Ni2IrV2Si4 (P3m1, no. 156) / DFT (LDA) / unit cell volume: 123.9 Å³ / number of formula units Z: 1
SnHfSi2O8 (Pm) / MACE-MPA-0 (machine-learned potential) / unit cell volume (Z = 1): 122.7 Å³
α-Sn2Hg3K2S8 / DFT (LDA) / unit-cell volume (60 atoms): 1535 Å³
Al3Cu (C2/m, no. 12) / PET-OMat-S (machine-learned potential) / volume of the unit cell (Z = 2): 120.0 Å³
SrBaSb3 (Imm2, no. 44) / r2SCAN+rVV10 / cell volume (10 atoms): 340.7 Å³ / volume per atom: 34.07 Å³
Al / DFT-PBE / volume of the conventional unit cell (4 atoms): 65.74 Å³
NbTaO5 (P-1, no. 2) / MACE-MPA-0 (machine-learned potential) / volume of the unit cell (Z = 2): 176.5 Å³
CuBe3Se2Te2 (C2, no. 5) / DFT (r2SCAN) / unit cell volume: 328.0 Å³ / number of atoms in the cell: 16
AlV3C2 (P6_3/mmc, no. 194) / DFT (r2SCAN) / unit-cell volume: 130.6 Å³ / number of formula units Z: 2
Ga2In2PSbAs2 (Pm, no. 6) / r2SCAN+SOC / unit cell volume: 210.5 Å³ / number of formula units Z: 1 / volume per atom: 26.32 Å³
Hf4CS (P6_3/mmc, no. 194) / DFT (r2SCAN) / unit-cell volume: 212.6 Å³ / number of formula units Z: 2
Au7Cs5As4 (P-3m1, no. 164) / DFT (r2SCAN) / unit cell volume (16 atoms): 563.0 Å³ / volume per atom: 35.19 Å³
ScGaN2 (P-3m1, no. 164) / MACE-MPA-0+D3(BJ) (machine-learned potential) / unit-cell volume: 96.00 Å³ / number of formula units Z: 2
YLi2BS4 (I-42m, no. 121) / DFT (r2SCAN) / volume of the conventional unit cell (16 atoms): 268.2 Å³
PtIrGeSi (Pmn2_1, no. 31) / BEEF-vdW / unit cell volume (8 atoms): 125.7 Å³ / volume per atom: 15.72 Å³
In9Au4Ca11 (Cmmm, no. 65) / DFT (r2SCAN) / unit cell volume: 1263 Å³ / number of formula units Z: 2
TiO2 (Fd-3m, no. 227) / DFT (r2SCAN) / unit cell volume: 583.7 Å³ / number of formula units Z: 16 / volume per atom: 12.16 Å³
SnKCs3O4 (Cc, no. 9) / DFT (r2SCAN) / volume of the unit cell: 880.9 Å³ / number of atoms in the cell: 36
beta-PdH / r2SCAN+D4 / volume of the unit cell (Z = 4): 67.36 Å³
rock-salt SrSe (Fm-3m, no. 225) / r2SCANh / volume of the conventional unit cell (8 atoms): 246.2 Å³
Cu4O3 (I41/amd) / r2SCAN+U / cell volume V: 333.2 Å³ / number of formula units Z: 4 / volume per atom: 11.90 Å³
V2MnRb2O7 (P-42_1m, no. 113) / PBE+U / volume of the unit cell: 464.2 Å³ / number of atoms in the cell: 24
TiSc2N3 (P-3m1, no. 164) / PET-OMAD-S (machine-learned potential) / cell volume V (Z = 1): 62.46 Å³
WOCl2 (I4_1/amd, no. 141) / DFT (r2SCAN) / unit cell volume (32 atoms): 752.6 Å³
Mg3SeS2 (Cmcm) / r2SCAN+D4 / cell volume: 442.2 Å³ / number of formula units Z: 4
NbTaS5 (I4mm, no. 107) / revPBE / volume of the unit cell: 486.9 Å³ / number of atoms in the cell: 14
CrNiTe4 (C2/m, no. 12) / r2SCAN+rVV10 / unit-cell volume: 298.7 Å³ / number of formula units Z: 2 / volume per atom: 24.89 Å³
CdScInSe4 (P222) / DFT-PBEsol / cell volume: 197.9 Å³ / number of atoms in the cell: 7
B5P2As2Sb (Imm2) / DFT (r2SCAN) / cell volume V: 273.0 Å³ / number of formula units Z: 2
SnCuNi2 (P4/mmm, no. 123) / PET-OMat-S (machine-learned potential) / unit cell volume: 53.33 Å³ / number of atoms in the cell: 4 / volume per atom: 13.33 Å³
Au5RbCs4 (P4/m, no. 83) / HSEsol / cell volume V: 366.5 Å³ / number of atoms in the cell: 10
B5As3S3 (Cc, no. 9) / r2SCAN+rVV10 / cell volume (Z = 4): 610.7 Å³